Simulation summary

r²SCAN predicts that LiRhSnO4 [Imma] has an average volume per atom of 11.7 A^3/atom.